Cd3Sn2SeTe4 (Imm2) | DFT (r2SCAN) | density 6.742 g/cm³ | mean distance to the nearest neighbour 3.001 Å | lattice constant a 4.317 Å | lattice constant b 6.173 Å | lattice constant c 21.52 Å | mean distance from the Cd site to its 6 nearest neighbours 3.045 Å
BaLaO (P4/nmm), no spin | DFT (r2SCAN) | density 4.00 g/cm³ | cohesive energy 4.92 eV/atom | states at Fermi level 1.234 per eV per atom
C6F4BrNO (P2_1) | r2SCAN+D3(BJ) | density 2.342 g/cm³ | mean distance to the nearest neighbour 1.360 Å | lattice constant a 7.903 Å | lattice constant b 4.518 Å | lattice constant c 10.43 Å | β of the conventional cell 100.8 °
Zr2Ga3 (Fdd2) | DFT (r2SCAN) | density 7.25 g/cm³ | energy above competing phases -3 meV/atom | cohesive energy 4.67 eV/atom | states at Fermi level 0.46 per eV per atom
C18H14N4O6Zn (P-1) | r2SCAN+rVV10 | density 1.87 g/cm³
CaAu4Hg2 (I4/mmm) | DFT (r2SCAN) | density 13.90 g/cm³ | mean distance to the nearest neighbour 2.848 Å | lattice constant a 7.259 Å | lattice constant c 5.572 Å | mean distance from the Hg site to its 10 nearest neighbours 2.940 Å
SrLa2Y (R-3m) | DFT (r2SCAN) | density 4.65 g/cm³
amorphous yttrium strontium oxynitride (Sr/(Y+Sr) = 0.17, N/(N+O) = 0.48) | r2SCAN+rVV10 (remark: a learned potential made the glass) | density 4.839 g/cm³ | Young's modulus 84.2 GPa | mean coordination of the cations 5.16 | mean bond length 2.349 Å | formation energy -2.53 eV/atom